1. Cd7SSe4Te2 (space group R-3m): MACE-MPA-0 (machine-learned potential) cell volume V (hexagonal axes) 1037 Å³, number of formula units Z 3
2. NiAs-type titanium monosulfide: vdW-DF-C09 conventional cell volume 58.06 Å³, number of atoms in the cell 4
3. Sr3Ca3CoCu2Al3 (space group Cm): r²SCAN+rVV10 volume of the unit cell (Z = 2) 729.7 Å³, volume per atom 30.40 Å³
4. LaPdP (space group P63/mmc): WC cell volume 124.4 Å³, number of atoms in the cell 6
5. Ca2Mn3Sb2O12 (space group R3): r2SCAN conventional cell volume (hexagonal axes) 685.1 Å³, number of formula units Z 3, volume per atom 12.02 Å³
6. tungsten dioxide (space group P21/c): LDA unit cell volume (12 atoms) 116.1 Å³, volume per atom 9.678 Å³
7. Na2Ca(SO4)2 (space group C2/c): r2SCAN unit cell volume 655.7 Å³, number of formula units Z 4
8. WMoO4 (space group P-1): r2SCAN volume of the conventional unit cell 133.0 Å³, number of formula units Z 2
9. Sn2ZrTiO6 (space group Pmm2): SevenNet-l3i5 (machine-learned potential) unit cell volume 141.4 Å³, number of atoms in the cell 10
10. LiSi2N3 (space group Cmc21): optB88-vdW unit cell volume 239.5 Å³, number of formula units Z 4, volume per atom 9.978 Å³
11. LaRh2P2 (space group I4/mmm): r2SCAN unit cell volume 339.8 Å³, number of atoms in the cell 20
12. ZrTa2C3 (space group I4/mmm): RPBE cell volume 142.8 Å³, number of formula units Z 2